First-principles data

Compound  Space group  Theory  Result
BaAl4Se7  Pc  HSEsol  volume of the unit cell (24 atoms) 620.9 Å³; volume per atom 25.87 Å³
Mg2Hg4Te5Se  Cm  PET-OMat-S (machine-learned potential)  volume of the unit cell (Z = 2) 834.7 Å³; volume per atom 34.78 Å³
Ca4Bi3Sb  P3m1  PBEsol  volume of the unit cell (Z = 1) 260.0 Å³
Nb8B3C  C2/m  MACE-MPA-0 (machine-learned potential)  volume of the unit cell 346.5 Å³; number of atoms in the cell 24
Ni3Si  Fm-3m  r2SCAN  volume of the unit cell (16 atoms) 167.6 Å³; volume per atom 10.48 Å³
Au4In3Sn2Sb  P3m1  r2SCAN+rVV10  volume of the unit cell 234.5 Å³; number of atoms in the cell 10
Nb2TiAlC2  P6_3mc  r2SCAN  volume of the unit cell 159.3 Å³; number of formula units Z 2
rock salt TiN  Fm-3m  PBEsol  volume of the unit cell 74.42 Å³; number of formula units Z 4
HgGa2Se4  C2  PBEsol  volume of the unit cell (14 atoms) 355.0 Å³
Sc4In3Ge  Pmm2  r2SCAN  volume of the unit cell (Z = 1) 183.3 Å³
stannite-type Cu2HgGeTe4  -  PBEsol  volume of the unit cell 447.5 Å³; number of formula units Z 2; volume per atom 27.97 Å³
zinc-blende GaP  F-43m  PBE+D3(BJ)  volume of the unit cell 165.3 Å³; number of atoms in the cell 8
ScZrSn  I4mm  PBEsol  volume of the unit cell 130.0 Å³; number of atoms in the cell 6; volume per atom 21.67 Å³
SrPdIrAl5  Imm2  r2SCAN+rVV10  volume of the unit cell (16 atoms) 300.2 Å³
Hf3ZrO8  I-42m  r2SCAN  volume of the unit cell 267.4 Å³; number of formula units Z 2; volume per atom 11.14 Å³
ScVO3  Pnma  r2SCAN  volume of the unit cell 205.0 Å³; number of atoms in the cell 20; volume per atom 10.25 Å³